Within r2SCAN, InClF₂ (P4₂/mnm) is found to have a F 2p orbital occupancy per atom of 5.6 and an occupied F 2p band center relative to the valence band maximum of -2.86 eV.
SmMnSbO (P4/nmm) was studied in r2SCAN, where its Sm 5d orbital occupancy per atom equals 1.4, its occupied Sm 5d band center relative to the valence band maximum equals -4.44 eV, its Mn 3d orbital occupancy per atom equals 5.5, its occupied Mn 3d band center relative to the valence band maximum equals -3.26 eV, its Sb 5s orbital occupancy per atom equals 1.7 and its occupied Sb 5s band center relative to the valence band maximum equals -9.54 eV.
Within r2SCAN, Ti₂SnP (R3m) is found to have a P 3p orbital occupancy per atom of 3.8 and an occupied P 3p band centre relative to E_F of -4.29 eV.
Fr2NaFeF6 (Fm-3m) was studied in r²SCAN+U, where its Fe 3d orbital occupancy per atom equals 5.5, its occupied Fe 3d band center relative to the valence band maximum equals -4.90 eV, its F 2p orbital occupancy per atom equals 5.8 and its occupied F 2p band center relative to the valence band maximum equals -1.61 eV.
Within r2SCAN, CoInCrS₃ (P2₁/m) is found to have a Co 3d orbital occupancy per atom of 7.6, an occupied Co 3d band centre relative to E_F of -2.74 eV, an In 5s orbital occupancy per atom of 1.8, an occupied In 5s band centre relative to E_F of -3.41 eV, an In 5p orbital occupancy per atom of 1.0 and a Cr 3d orbital occupancy per atom of 4.8.
FeCu₆Zn₅ (Cmmm) was studied in r2SCAN, where its Fe 3d orbital occupancy per atom equals 6.7, its occupied Fe 3d band centre relative to E_F equals -3.14 eV, its Cu 3d orbital occupancy per atom equals 9.8, its occupied Cu 3d band centre relative to E_F equals -3.46 eV, its Zn 3d orbital occupancy per atom equals 10 and its occupied Zn 3d band centre relative to E_F equals -7.76 eV.
CrPd₁₂In₃ (P4/mmm) was studied in r2SCAN, where its In 5p orbital occupancy per atom equals 1.9 and its occupied In 5p band centre relative to E_F equals -3.66 eV.
CsBr2Cl6 (C2/c) was studied in r²SCAN+rVV10, where its Cs 5p orbital occupancy per atom equals 6.0, its occupied Cs 5p band center relative to the valence band maximum equals -6.74 eV, its Br 4p orbital occupancy per atom equals 4.9, its occupied Br 4p band center relative to the valence band maximum equals -2.29 eV, its Cl 3p orbital occupancy per atom equals 5.1 and its occupied Cl 3p band center relative to the valence band maximum equals -2.27 eV.
K2B12F12·2H2O (P21/c) was studied in r2SCAN, where its O 2p orbital occupancy per atom equals 5.0, its occupied O 2p band center relative to the valence band maximum equals -3.91 eV, its F 2p orbital occupancy per atom equals 5.5 and its occupied F 2p band center relative to the valence band maximum equals -5.11 eV.
Within r2SCAN, HfZr₂NiIr₂Ga₃ (Amm2) is found to have an Ir 5d orbital occupancy per atom of 7.9, an occupied Ir 5d band centre relative to E_F of -3.24 eV, a Ga 4s orbital occupancy per atom of 1.1, an occupied Ga 4s band centre relative to E_F of -6.92 eV, a Ga 4p orbital occupancy per atom of 2.4 and an occupied Ga 4p band centre relative to E_F of -3.08 eV.
CuPtO₄ (P2₁/c) was studied in r²SCAN+U, where its Cu 3d orbital occupancy per atom equals 9.0, its occupied Cu 3d band centre relative to E_F equals -4.77 eV, its Pt 5d orbital occupancy per atom equals 7.3, its occupied Pt 5d band centre relative to E_F equals -4.79 eV, its O 2p orbital occupancy per atom equals 4.8 and its occupied O 2p band centre relative to E_F equals -3.80 eV.
Nb₆WPt (I4/mmm) was studied in r2SCAN, where its Nb 4d orbital occupancy per atom equals 4.2, its occupied Nb 4d band centre relative to E_F equals -2.09 eV, its W 5d orbital occupancy per atom equals 5.0, its occupied W 5d band centre relative to E_F equals -2.13 eV, its Pt 5d orbital occupancy per atom equals 8.7 and its occupied Pt 5d band centre relative to E_F equals -4.41 eV.
Within r2SCAN, La₂Pd₃CuAs₄ (P4̄m2) is found to have a La 5d orbital occupancy per atom of 2.1, an occupied La 5d band centre relative to E_F of -2.96 eV, a La 4f orbital occupancy per atom of 0.2, an occupied La 4f band centre relative to E_F of -1.92 eV, a Pd 4d orbital occupancy per atom of 9.2 and an occupied Pd 4d band centre relative to E_F of -3.80 eV.
Ba₂NiOsO₆ (P3̄m1) was studied in r²SCAN+U, where its Ba 5p orbital occupancy per atom equals 5.9, its occupied Ba 5p band centre relative to E_F equals -11.82 eV, its Ni 3d orbital occupancy per atom equals 8.2, its occupied Ni 3d band centre relative to E_F equals -3.96 eV, its Os 5d orbital occupancy per atom equals 5.1 and its occupied Os 5d band centre relative to E_F equals -5.30 eV.
potassium germyl (P2₁/m) was studied in r2SCAN, where its H 1s orbital occupancy per atom equals 1.1 and its occupied H 1s band center relative to the valence band maximum equals -4.21 eV.
Within r2SCAN, BaCa₂Si₆ (Immm) is found to have a Ba 5p orbital occupancy per atom of 6.0, an occupied Ba 5p band centre relative to E_F of -14.33 eV, a Si 3p orbital occupancy per atom of 3.3 and an occupied Si 3p band centre relative to E_F of -3.50 eV.